Simulation summary

Formula  Symmetry  System  Method  Remark  Result  experimental value
melt-quenched amorphous AlGeSrO$_{x}$ (Al:Ge:Sr = 53:36:11)  -  -  r2SCAN+rVV10  a learned potential made the glass; this method failed its lab check; its conductivities tend to be low  Allen-Feldman thermal conductivity (600 K) 1.02 W/(m K)  -
tetragonal TmCoIn$_{5}$  P4/mmm, No. 123  -  r²SCAN  -  mean Bader basin volume (Tm) 16.9 Å³; mean Bader basin volume (Co) 15.6 Å³; mean Bader basin volume (In) 23.8 Å³  -
fluorite-type SiO$_{2}$  -  -  PBEsol+D3(BJ)  -  energy of formation -1.77 eV per atom  SiO2 (α-quartz, P3121): formation enthalpy -911 kJ/mol (298 K)
monoclinic Bi$_{10}$Mo$_{3}$O$_{24}$  C2, No. 5  Bi on the Mo site (Bi$_{Mo}$), Wyckoff 4c, x = 0.13, y = 0.96, z = 0.93, in the chemical potential limit that most favors the defect  r2SCAN with HSE06 band edges  further charges may be stable  formation energy with Fermi level at valence band top (charge -1) 3.40 eV  -
cubic Mo$_{3}$Ge(100)/β-W(100)  -  -  r2SCAN+rVV10  -  work of separation 7.01 J/m²; shortest distance across 2.49 Å; contact potential -1.04 eV  -
tetragonal SrMnSb$_{2}$  P4/nmm, No. 129  -  r²SCAN  -  volume 28.4 Å³ per atom  -
orthorhombic Mg$_{8}$IrPd$_{2}$  Immm, No. 71  -  r²SCAN  -  resistivity times mean free path along worst axis 20.7 ×10⁻¹⁶ Ω m²  -
tetragonal NiAl$_{2}$  I4/mmm, No. 139  (1 1 6) facet, ISPIN = 1  r²SCAN  -  work function 4.57 eV  -
monoclinic Mg$_{2}$Ta$_{3}$O$_{8}$  C2/m, No. 12  -  r²SCAN  -  mean distance from the Ta site to its 6 nearest neighbours 2.065 Å  -
tetragonal Ga$_{4}$SnSb$_{2}$Te  I$\bar{4}$2m, No. 121  -  a fit to the RPA's screening (on r2SCAN's bands)  -  inverse range of the screening 1.13 Å⁻¹  -
orthorhombic YPd$_{2}$In$_{3}$  Immm, No. 71  -  r²SCAN  -  states at the Fermi level 0.49 per eV per atom  -
tetragonal YCo$_{2}$Si$_{2}$  I4/mmm, No. 139  -  r²SCAN  -  calculated band gap 0.00 eV  -
RbZnBP2O8  P-1  electrons  HSE06+SOC  -  Seebeck coefficient at 900 K (doping 1e+18 per cm³) -560 μV/K; Seebeck coefficient at 900 K (doping 1e+19 per cm³) -363 μV/K; Seebeck coefficient at 900 K (doping 1e+20 per cm³) -177 μV/K  -
orthorhombic Eu$_{2}$CdP$_{2}$  Cmc2$_{1}$, No. 36  -  r2SCAN+rVV10  -  mean Bader basin volume (Eu) 21.0 Å³; mean Bader basin volume (Cd) 20.3 Å³; mean Bader basin volume (P) 30.8 Å³  -
triclinic C$_{12}$H$_{32}$Br$_{2}$CoO$_{10}$  P$\bar{1}$, No. 2  -  r2SCAN+rVV10  -  elastic constant (C45) 0.9 GPa; elastic constant (C46) 0.0 GPa; elastic constant (C56) 1.2 GPa  -
cubic Fr$_{2}$LiTlCl$_{6}$  Fm$\bar{3}$m, No. 225  -  r2SCAN+rVV10  -  distance to the next valence band 0.00 eV  -
monoclinic Ca$_{2}$Mg$_{5}$Si$_{8}$O$_{22}$F$_{2}$  C2/m, No. 12  -  r²SCAN  -  net moment 0.00 μB per atom  -
MgFeSnF6  C2  -  r2SCAN+U  -  hole mass (at 8° from [10−1]) 16 m_e; hole mass (along b) 34 m_e  -
trigonal TiMoSi$_{3}$C$_{5}$  P3m1, No. 156  -  PET-OMat-S (machine-learned potential)  -  lowest optical phonon at the zone centre (negative if imaginary) 77.43 cm⁻¹  -
cubic IrInSn  F$\bar{4}$3m, No. 216  -  r²SCAN  -  bulk modulus 126 GPa  -
karrooite (MgTi$_{2}$O$_{5}$)  -  Ru substitutional on Ti (Ru$_{Ti}$), on 1 of 12 sublattice sites  r²SCAN  -  net spin moment of the cell 2 μB  -
cubic BaCaScTaO$_{6}$  F$\bar{4}$3m, No. 216  -  MACE-MPA-0 (machine-learned potential)  -  energy of formation -3.28 eV per atom  -
orthorhombic HgZn$_{3}$Te$_{4}$  Pmn2$_{1}$, No. 31  -  r2SCAN+rVV10  -  volume 29.6 Å³ per atom  -
rhombohedral RbMoF$_{6}$  R$\bar{3}$, No. 148  -  HSE06  without LO-TO splitting  top optical phonon 688 cm⁻¹  -
CaCoRhSi2  I-4m2  -  r²SCAN  -  interband ε2 (3 eV) 13; interband ε2 (5 eV) 6.1  -
orthorhombic Pd$_{6}$BiSb  Pmma, No. 51  -  r²SCAN  -  permittivity at 633 nm (ε1) -5.5; permittivity at 633 nm (ε2) 19  -
orthorhombic Ca$_{2}$Pb  Pnma, No. 62  (1 0 0) facet, 18.4 Å thick film  vdW-DF2  -  surface electron affinity 2.91 eV  -
monoclinic PdSe$_{2}$Cl$_{2}$  C2/m, No. 12  -  r2SCAN+SOC  -  valence spin splitting 0.00 meV; valence spin splitting coefficient α 0.00 eV Å; conduction spin splitting 0.00 meV; conduction spin splitting coefficient α 0.00 eV Å  -
tetragonal CrFe$_{2}$Pt$_{9}$  P4/mmm, No. 123  -  r²SCAN  -  energy of formation -0.31 eV per atom  -
orthorhombic Sc$_{7}$S  Cmcm, No. 63  -  r²SCAN  -  shear modulus 38.9 GPa; Young's modulus 97.2 GPa; Poisson ratio 0.25; density 3.20 g/cm³; hydrostatic bulk modulus 64.5 GPa; universal anisotropy index 0.28  -
hexagonal Ba$_{2}$Pd$_{7}$Al$_{12}$  P$\bar{6}$, No. 174  -  r²SCAN  -  mean Bader basin volume (Ba) 24.2 Å³; mean Bader basin volume (Pd) 28.8 Å³; mean Bader basin volume (Al) 10.4 Å³  -
trigonal BaBiAtO$_{6}$  P312, No. 149  -  r²SCAN  -  nearest neighbours (Bi–O) 2.12 Å; nearest neighbours (At–O) 2.17 Å; nearest neighbours (Ba–O) 2.75 Å  -